Calculated properties

## Gd2 O5 V1 (P21/c)
r2SCAN+U results
computed least direct gap: 1.39 eV

## Mg1 O10 V4 (Amm2)
r2SCAN+U results
bulk modulus: 80 GPa

## spinel MgV2O4, +2% biaxial strain in the (001) plane
r²SCAN results
remark: not the ground state; doubtful: the result may have an error that comes from the set-up or the analysis
lowest optical phonon at the zone centre (negative if imaginary): -1428 cm⁻¹

## Cd0.886Mg0.114Te (F-43m), random alloy
r2SCAN+rVV10 results
mean nearest neighbour distances (Cd–Te): 2.82 Å
mean nearest neighbour distances (Mg–Te): 2.79 Å

## CrFe3 (Immm)
r²SCAN results
absorption of a small sphere in water (400 to 700 nm): 9.6 μm²/μm³
absorption of a small sphere in water (700 to 1350 nm): 4.0 μm²/μm³

## chalcopyrite-type LiPN2
PBEsol, with HSE06's band energies results
acoustic phonons' share of the electrons' resistance, to the nearest 5%: 20 %
momentum relaxation time of electrons: 76 fs
electron mobility from full matrix elements, along the best axis: 320 cm²/(V s)
size of the Seebeck coefficient with 10¹⁸ electrons per cm³, by that model: 340 μV/K
electrons' density-of-states mass on HSE06's bands: 0.44 mₑ
electron mobility in the basal plane, where the crystal is tetragonal, trigonal or hexagonal: 300 cm²/(V s)

## LiRhTiO4 (Imma)
r²SCAN results
remark: has imaginary modes
most imaginary phonon frequency: -129 cm-1
highest phonon frequency: 683 cm-1
highest longitudinal phonon frequency at gamma: 683 cm-1

## C14H18N6 (P-1)
r2SCAN+rVV10 results
electron mass (at 11° from [1−11]): 1.6 m_e
electron mass (at 15° from [10−1]): 6.1 m_e
electron mass (at 22° from [111]): 11 m_e

## Cd1 Ni1 Pd2 (P4/mmm)
GGA-PBEsol results
computed band gap: 0.00 eV

## Ir1 Ni2 Zn1 (Pmm2)
r²SCAN results
site moments (Ir): 0.07 μB

## wurtz-stannite Cu2CdSiSe4, Cd_Cu center
r2SCAN with HSE06 band edges results
remark: further charges may be stable
transition level above valence band (+1/0): 1.55 eV
transition level below conduction band (+1/0): 0.02 eV

## Ca1 Ga5 Ni1 (P4/mmm)
r²SCAN results
nearest neighbours (Ni–Ga): 2.48 Å
nearest neighbours (Ga–Ga): 2.60 Å
nearest neighbours (Ca–Ga): 2.96 Å

## Fe6CoGe (Fm-3m)
Meep, on r2SCAN results
wire-grid extinction ratio at 365 nm: 29.0 dB
wire-grid transmittance at 365 nm: 67 %

## C6H8N10 (P21/c)
r2SCAN+D4 results
shear modulus: 11 GPa
Young's modulus: 27 GPa

## Cl5 Tl1 U1 (C2/c)
r2SCAN+U results
nearest neighbours (U–Cl): 2.57 Å
nearest neighbours (Tl–Cl): 3.22 Å

## shandite-type Rh3Pb2Se2
PBEsol with spin–orbit coupling results
superconducting temperature at other mu star (0.10): 1.5 K
superconducting temperature at other mu star (0.16): 0.49 K

## Al3 In2 P2 Sb3 (R3m), at 2 GPa
GGA-PBEsol results
remark: without LO-TO splitting
top optical phonon: 439 cm-1

## Ba1 F2 O5 Te1 W1 (P21/c), electron transport
r2SCAN with spin–orbit coupling results
remark: The electrons are so heavy that they may hop rather than move in bands, which the calculation assumes
Seebeck coefficient at 600 K (doping 1e+18 per cm³): -734 μV/K
Seebeck coefficient at 600 K (doping 1e+19 per cm³): -536 μV/K
Seebeck coefficient at 600 K (doping 1e+20 per cm³): -338 μV/K
Seebeck coefficient at 600 K (doping 1e+21 per cm³): -141 μV/K

## YAlIn2N4 (P-42m)
optB86b-vdW results
mean electron mass: 0.18 m_e

## Sc4CSe (C2/c)
r²SCAN results
mean Bader basin volume (Sc): 17.3 Å³
mean Bader basin volume (C): 21.8 Å³
mean Bader basin volume (Se): 30.0 Å³

## Cs1 F6 Ni2 (Fd-3m)
r2SCAN+U results
volume: 14.6 Å³/atom

## Nb1 Rh1 (P4/mmm)
r²SCAN results
reflectance (450 nm): 62 %
reflectance (550 nm): 65 %
reflectance (633 nm): 61 %
reflectance (650 nm): 60 %

## Cd2 Hg1 Se3 (Cc)
r2SCAN+rVV10 and r2SCAN results
elastic constant (C11): 77.0 GPa
elastic constant (C12): 44.5 GPa
elastic constant (C13): 40.2 GPa
elastic constant (C22): 77.1 GPa
elastic constant (C23): 40.2 GPa
elastic constant (C33): 81.9 GPa

## monolayer arsenene on Pt(111)
r2SCAN+rVV10 results
unrelaxed work of separation: 1.872 J/m²
spacing: 2.236 Å
work function of the contact: 5.901 eV
change of vacuum level on adding the sheet: -1.213 eV